At the HSE06+SOC level, electrons in Cd2As3I (space group C2/c, monoclinic) shows a S at carrier concentration 1e+18 cm⁻³ and T = 600 K of -495 uV/K, a S at carrier concentration 1e+19 cm⁻³ and T = 600 K of -300 uV/K, a S at carrier concentration 1e+20 cm⁻³ and T = 600 K of -136 uV/K and a S at carrier concentration 1e+21 cm⁻³ and T = 600 K of -47 uV/K.

According to r²SCAN+SOC, electrons in KZn2(BO3)Cl2 (space group R32) has a S at carrier concentration 1e+18 cm⁻³ and T = 600 K of -495 uV/K, a S at carrier concentration 1e+19 cm⁻³ and T = 600 K of -300 uV/K and a S at carrier concentration 1e+20 cm⁻³ and T = 600 K of -126 uV/K.

At the r²SCAN+SOC level, electrons in SnCoNb half-Heusler (remark: The undoped crystal's own electrons and holes change the coefficient by 10 μV/K or more up to 10¹⁹ per cm³ at 900 K, and the second set's often at heavier doping and lower temperature too. Those values hang on the gap, and on giving electrons and holes the same relaxation time. HSE06 gives these bands a gap of 1.41 eV) shows a S at carrier concentration 1e+18 cm⁻³ and T = 600 K of -742 uV/K, a S at carrier concentration 1e+19 cm⁻³ and T = 600 K of -544 uV/K, a S at carrier concentration 1e+20 cm⁻³ and T = 600 K of -348 uV/K and a S at carrier concentration 1e+21 cm⁻³ and T = 600 K of -170 uV/K.

According to HSE06+SOC, holes in stillwellite-type lead borophosphate has a S at carrier concentration 1e+18 cm⁻³ and T = 600 K of 787 uV/K, a S at carrier concentration 1e+19 cm⁻³ and T = 600 K of 589 uV/K, a S at carrier concentration 1e+20 cm⁻³ and T = 600 K of 391 uV/K and a S at carrier concentration 1e+21 cm⁻³ and T = 600 K of 194 uV/K.